When VRh3 [Pm-3m] (-0.8% biaxial strain in the (001) plane) is calculated with MS-PBEl, the theoretical energy band gap is 0.00 eV.
We ran rVV10 on HfSnS2Te2 [#164] and found that its lattice parameter a is 3.871 angstrom, its lattice parameter c is 12.51 angstrom, its crystal density is 6.303 g cm⁻³ and its average nearest-neighbor distance ⟨dNN⟩ is 2.783 angstrom.
We ran r²SCAN+rVV10 with HSE06 band edges on a cubic CuBr(110)/tetragonal AlInP2(100) [zincblende (110)] heterostructure, lattice match 3 (remark: this method missed its lab check) and found that its valence band offset (CuBr relative to AlInP2) is -0.51 eV and its conduction band offset (CuBr relative to AlInP2) is -0.51 eV.
We ran r²SCAN+U on K3Ce3PuO8 [#166] and found that its density of states effective mass for electrons is 16 m_0, its effective density of states at the conduction band edge at 300 K is 1.6e+21 per cm³, its CB1–CB2 separation within the CBM spin channel is 0.13 eV, its effective hole mass for density of states calculations is 27 m_0, its effective density of states for holes at T = 300 K is 3.4e+21 per cm³ and its splitting between the top valence band and the next same-spin band is 0.02 eV.
When RbNdO2 [R-3m] (at 600 K) is calculated with r²SCAN, the force from third-order IFCs as % of that from second-order IFCs at classical thermal displacements is 28, the percent of heat-carrying phonon scattering due to four-phonon processes is 22 and the coherence contribution to lattice thermal conductivity in percent is 10.
We ran SCAN+rVV10 on TiPt4S4Se6 [#156] (remark: doubtful: it includes the strain energy of another functional's geometry) and found that its heat of formation is -0.70 eV/atom.
We ran r²SCAN+rVV10 on La3MnAlSe7 [P63] and found that its average QTAIM charge of La is 1.87 e, its average QTAIM charge of Mn is 1.11 e, its average QTAIM charge of Al is 2.24 e and its average QTAIM charge of Se is -1.28 e.
When CoAl2 [#63] is calculated with HSE12s (remark: without LO-TO splitting), the maximum zone-center phonon frequency (no LO-TO splitting) is 487 1/cm.